Hf$_2$ZrTiO$_8$ (Pm) / DFT (PBEsol) / unit cell volume 132.4 Å³ / number of formula units Z 1 / volume per atom 11.03 Å³
Nb4AlC2P (P-6m2) / optB88-vdW / unit cell volume 114.2 Å³ / number of formula units Z 1
K$_4$Ba$_3$Bi$_7$O$_{21}$ (R3) / r2SCAN+rVV10 / unit cell volume (hexagonal axes, 105 atoms) 1608 Å³
Cd4As5P3 (P2) / PET-OMAD-S (machine-learned potential) / unit cell volume 282.7 Å³ / number of atoms in the cell 12
LuCuS$_2$ (P3m1) / DFT (PBEsol) / unit cell volume (4 atoms) 75.11 Å³
CaHgGeSb$_2$ (P$\bar{6}$m2) / PET-OMAD-S (machine-learned potential) / unit cell volume (Z = 2) 293.0 Å³
Y$_6$GaTe$_3$S$_2$ (C2/m) / r2SCAN+rVV10 / unit cell volume 617.3 Å³ / number of formula units Z 2 / volume per atom 25.72 Å³
LiCuS (P4/nmm) / DFT (PBEsol) / unit cell volume (6 atoms) 84.25 Å³
Li$_2$TeCl$_6$ (P$\bar{3}$1c) / rev-vdW-DF2 / unit cell volume (Z = 2) 420.7 Å³ / volume per atom 23.37 Å³
orthorhombic AuPtAsS2 (Cmc21) / r2SCAN meta-GGA / unit cell volume 399.2 Å³ / number of formula units Z 4 / volume per atom 19.96 Å³
Cs$_2$Pt$_3$Se$_4$ (Fmmm) / DFT (PBE) / unit cell volume 1134 Å³ / number of atoms in the cell 36
NiSi$_2$ (Cmce) / r2SCAN meta-GGA / unit cell volume 303.1 Å³ / number of formula units Z 8
LiSr$_2$Pt$_2$ (Immm) / r2SCAN meta-GGA / unit cell volume (10 atoms) 234.4 Å³
PbGe2Br6 (C2/m) / r2SCAN+rVV10 / unit cell volume (18 atoms) 564.5 Å³
InBr (Cmcm) / rev-vdW-DF2 / unit cell volume 257.6 Å³ / number of atoms in the cell 8
Ti$_8$Ge$_4$AlSnPb$_2$ (C2/m) / DFT (PBEsol) / unit cell volume (Z = 2) 599.6 Å³
ZnPb3Te4 (P-43m) / SevenNet-l3i5+D3(BJ) (machine-learned potential) / unit cell volume 334.7 Å³ / number of formula units Z 1
Na$_3$NbO$_4$ (Pmn2$_1$) / r2SCAN meta-GGA / unit cell volume (Z = 2) 250.9 Å³
MnTiV$_4$O$_{14}$ (P$\bar{3}$) / r2SCAN+U / unit cell volume (Z = 1) 317.4 Å³ / volume per atom 15.87 Å³
ScAl$_3$O$_6$ (R3) / r2SCAN meta-GGA / unit cell volume (hexagonal axes) 275.7 Å³ / number of formula units Z 3
InGa$_2$AlSb$_4$ (P$\bar{4}$2m) / r2SCAN+rVV10 / unit cell volume 241.0 Å³ / number of formula units Z 1
Na2ZnGe2Se6 (I4/mcm) / HSE06+D3 / unit cell volume (Z = 4) 1064 Å³ / volume per atom 24.19 Å³
CoAuSn$_8$ (C222) / SevenNet-0 (machine-learned potential) / unit cell volume 492.1 Å³ / number of formula units Z 2
Hf$_{15}$Ru (Pm$\bar{3}$m) / PET-OMat-S (machine-learned potential) / unit cell volume (16 atoms) 348.4 Å³ / volume per atom 21.78 Å³
AgLiNb$_2$O$_6$ (R3) / DFT (PBE) / unit cell volume (hexagonal axes) 359.7 Å³ / number of formula units Z 3 / volume per atom 11.99 Å³
MgCd4Te2S3 (Cm) / PET-OMat-S (machine-learned potential) / unit cell volume 586.6 Å³ / number of formula units Z 2
Cu3ScS3 (P-31m) / r2SCAN meta-GGA / unit cell volume (14 atoms) 226.7 Å³
Cu$_2$CdGeS$_2$Se$_2$ (Fmm2) / SevenNet-l3i5 (machine-learned potential) / unit cell volume (32 atoms) 706.1 Å³
SrAgCuGe$_2$ (I$\bar{4}$m2) / r2SCAN meta-GGA / unit cell volume (10 atoms) 200.2 Å³
CsPaO$_3$ (Pm$\bar{3}$m) / r2SCAN+rVV10 / unit cell volume 86.10 Å³ / number of atoms in the cell 5
NaB$_2$F$_7$ (Pc) / r2SCAN meta-GGA / unit cell volume 277.6 Å³ / number of atoms in the cell 20 / volume per atom 13.88 Å³
TiSnS3Te (P3m1) / DFT-LDA / unit cell volume (6 atoms) 128.2 Å³